Calculated properties

Q: What does DFT-PBE give for orthorhombic PdNiGeSi (Pmn21)?
A: The cell volume V (Z = 2) is 115.7 Å³ and the volume per atom is 14.47 Å³.

Task: estimate the optB88-vdW result for hexagonal SnS2 (P63/mmc).
Answer: unit cell volume 138.0 Å³ and number of formula units Z 2

Q: What does SevenNet-0 (machine-learned potential) give for tetragonal ScAgF4 (P4/mmm)?
A: The unit cell volume (Z = 1) is 79.22 Å³ and the volume per atom is 13.20 Å³.

Task: estimate the DFT-PBEsol result for monoclinic Cd2CuGeO4 (Cm).
Answer: unit cell volume (Z = 2) 222.7 Å³

Q: What does r2SCAN+D3(BJ) give for ZnSnS3 (R-3)?
A: The cell volume V (hexagonal axes, 30 atoms) is 635.9 Å³ and the volume per atom is 21.20 Å³.

Task: estimate the PET-OMat-S (machine-learned potential) result for tetragonal In2AlN3 (I-4m2).
Answer: volume of the conventional unit cell 168.6 Å³, number of formula units Z 2 and volume per atom 14.05 Å³

Q: What does DFT-PBE give for cubic ScCo2In (Fm-3m)?
A: The volume of the unit cell (Z = 4) is 239.2 Å³ and the volume per atom is 14.95 Å³.

Task: estimate the MACE-MPA-0 (machine-learned potential) result for tetragonal Hf5C2N3 (I4/mmm).
Answer: unit cell volume (20 atoms) 239.8 Å³ and volume per atom 11.99 Å³